{"formula": "TmPt2Sn", "sg": "P63/mmc", "xc": "r²SCAN", "temperature coefficient of resistivity at 300 K [% per K]": 0.35, "volume resistivity at 77 K [μΩ-cm]": 3.3, "8 nm wire resistivity at 300 K along the best of three axes [μΩ-cm]": 25, "current-weighted electron mean free path at 300 K [nm]": 9.5, "Drude momentum relaxation time at 300 K [fs]": 13, "electronic thermal conductivity from the Wiedemann–Franz law at 300 K [W/m-K]": 44}
{"formula": "Y2Ni6B", "sg": "#166", "xc": "r²SCAN", "spectral reflectance R(λ) at 450 nm [%]": 51, "spectral reflectance R(λ) at 550 nm [%]": 57, "spectral reflectance R(λ) at 633 nm [%]": 58, "spectral reflectance R(λ) at 650 nm [%]": 57}
{"formula": "bismuth nickelate", "sg": "#14", "xc": "PBEsol+DMFT at 600 K", "relative DMFT spectral weight of the magnetic ions at the poorer gap edge (taken as 0 for no gap or a gap set by a wide band) [%]": 7}
{"formula": "C6H2N14O4", "sg": "#14", "xc": "HSE", "computed band gap [eV]": 3.37}
{"formula": "ZrCoNiGa", "sg": "#216", "xc": "r²SCAN", "4d orbital population per Zr atom (occupied states)": 3.3, "occupied Zr 4d band centre relative to EF [eV]": -2.80, "3d orbital population per Co atom (occupied states)": 7.8, "occupied Co 3d band centre relative to EF [eV]": -2.31, "3d orbital population per Ni atom (occupied states)": 8.8, "occupied Ni 3d band centre relative to EF [eV]": -2.52}
{"formula": "hexagonal zirconium monoxide", "xc": "r2SCAN+rVV10", "D_calc [g/cm³]": 6.97, "energy above the convex hull of competing phases [meV atom⁻¹]": -55, "cohesion energy [eV per atom]": 7.39, "total DOS at the Fermi energy [per eV per atom]": 0.02}
{"formula": "Ag3MnO4", "sg": "#15", "xc": "r2SCAN+U", "bulk modulus divided by modulus of rigidity": 6.07, "longitudinal sound velocity vL [km s⁻¹]": 3.76, "shear-wave speed cs [km s⁻¹]": 1.38, "Debye sound velocity vD [km s⁻¹]": 1.57, "Debye temperature (ΘD) [K]": 193, "minimum lattice thermal conductivity κ_min [W/m-K]": 0.62}
{"formula": "NaInTiF6", "sg": "#149", "xc": "HSE", "elastic Debye temperature θD [K]": 196.2}
{"formula": "GaAl2As3", "sg": "Immm", "xc": "DFT-LDA", "wavenumber of the lowest-lying optical phonon at the Brillouin zone centre (negative if imaginary) [cm-1]": 79.52}
{"formula": "Ti6CoSn2", "sg": "P-62m", "xc": "r²SCAN", "DOS at the Fermi level (SOC included) [per eV per atom]": 0.51}
{"formula": "Tl3Y3HfS8", "sg": "R-3m", "xc": "r2SCAN+rVV10", "computed direct gap Eg,dir with spin-orbit coupling included [eV]": 1.33}
{"formula": "Al7N3Sb4", "sg": "#146", "xc": "PET-OMat-S (machine-learned potential)", "Voigt–Reuss–Hill shear modulus [GPa]": 36.77, "E_Hill [GPa]": 95.77, "elastic modulus C11 [GPa]": 144.9, "elastic modulus C12 [GPa]": 38.37, "elastic modulus C13 [GPa]": 49.99, "elastic modulus C33 [GPa]": 162.3}
{"formula": "monoclinic dysprosia", "sg": "#12", "case": "neutral O vacancy, under O-rich growth conditions, 2a site at x = 0, y = 0, z = 0", "xc": "r²SCAN", "E_form [eV]": 6.86}
{"formula": "Au (110) [Fm-3m]/CsS (011) [Immm], fit 4", "xc": "r2SCAN+rVV10", "shortest distance across the interface [Å]": 2.52, "interface dipole [eV]": 2.74}
{"formula": "Pd2Pt6Ga", "sg": "#136", "xc": "r²SCAN", "absolute value of eQV_zz/h at the gallium nucleus [MHz]": 2.22, "highest nuclear quadrupole resonance frequency of gallium [MHz]": 1.14}
{"formula": "monoclinic zirconium dioxide", "sg": "#14", "case": "N-Al pair (N(O)–Al(Zr))", "xc": "PBE0", "remark": "Al_Zr–N_O(+4) has rearranged away from the named sites", "binding energy (energy cost of separating the pair) for Al(Zr)^0 + N(O)^+4 ⇌ (Al(Zr)–N(O))^+4 [eV]": 3.08}
{"formula": "V5Pt", "sg": "#65", "xc": "HSE", "wavenumber of the lowest-lying optical phonon at the Brillouin zone centre (negative if imaginary) [cm-1]": 142.4}
{"formula": "Tl3Ac2BiS6", "sg": "C2/m", "xc": "r2SCAN + spin-orbit coupling", "Eg (r2SCAN+SOC) [eV]": 1.25}
{"formula": "HgAsP", "sg": "#160", "xc": "r2SCAN+rVV10", "shortest As–P distance [Å]": 2.37, "distance between nearest mercury atoms [Å]": 3.41}
{"formula": "(C2H10N2)(C4H2O4)", "sg": "#2", "xc": "r2SCAN+rVV10 shifted to the HSE06 gap", "static refractive index n(0)": 1.65, "electronic dielectric constant": 2.71, "real part of the complex refractive index at 589 nm": 1.67, "long-wavelength Δn": 0.293, "optical birefringence at 589 nm": 0.326, "νd": 37}
{"formula": "Ga8SbAs7 (110)", "sg": "#216", "xc": "RPBE", "RPBE adsorption energy of C [eV]": 4.15}
{"formula": "Ta6WFe5", "sg": "#65", "xc": "r²SCAN", "atomic volume [Å³/atom]": 14.8}
{"formula": "Na3TeO3F3", "sg": "R3", "case": "at 6 GPa", "xc": "mBJ", "computed band gap [eV]": 5.48}
{"formula": "Ti3AgS6", "sg": "#148", "xc": "HSE", "computed band gap [eV]": 0.00}
{"formula": "Cs2Rb3Br5", "sg": "#12", "xc": "HSE", "computed band gap [eV]": 5.20}
{"formula": "Ba3GeAs", "sg": "#11", "xc": "r2SCAN+rVV10", "mean Bader atomic volume of barium [Å3]": 37.4, "mean Bader atomic volume of germanium [Å3]": 38.1, "mean Bader atomic volume of arsenic [Å3]": 46.7}
{"formula": "orthorhombic LaYO3", "sg": "Pnma", "case": "+2.4% biaxial strain in the (001) plane", "xc": "r²SCAN", "strain energy [meV atom⁻¹]": 12.15, "mean in-plane normal stress in the tension-positive convention [GPa]": 5.162}
{"formula": "anatase titanium dioxide", "sg": "#141", "xc": "r2SCAN shifted to the HSE06 gap", "photon energy at which the direct absorption coefficient reaches 1 μm⁻¹ [eV]": 3.99, "computed energy difference ΔE (absorption onset minus band gap) [eV]": 0.35, "photon energy at which the direct absorption coefficient reaches 10 μm⁻¹ [eV]": 4.13, "linear absorption coefficient (direct transitions, 589 nm) [per μm]": 0.00, "theoretical maximum power conversion efficiency of a 0.5 μm thick solar cell from direct absorption [%]": 0.0}
{"formula": "Sr2Pd", "sg": "I4/mcm", "case": "(100) surface, 3.7 Å film", "xc": "r2SCAN+D3(BJ)-ATM", "computed band gap [eV]": 0.00}
{"formula": "RuNiSi2", "sg": "#8", "xc": "MACE-MPA-0 (machine-learned potential)", "wavenumber of the lowest-lying optical phonon at the Brillouin zone centre (negative if imaginary) [cm-1]": 106.9}
{"formula": "TiPd2In", "sg": "#123", "xc": "r²SCAN", "atomic volume [Å³/atom]": 16.7}
{"formula": "TiP2S6", "sg": "Fdd2", "xc": "r2SCAN and r2SCAN+rVV10", "remark": "signs depend on the cell's orientation", "electronic contribution to the electro-optic coefficient r23 [pm/V]": 5.09, "electronic contribution to the electro-optic coefficient r33 [pm/V]": -3.48, "electronic contribution to the electro-optic coefficient r42 [pm/V]": 3.94, "electronic contribution to the electro-optic coefficient r13 [pm/V]": 1.27, "electronic contribution to the electro-optic coefficient r51 [pm/V]": 0.79}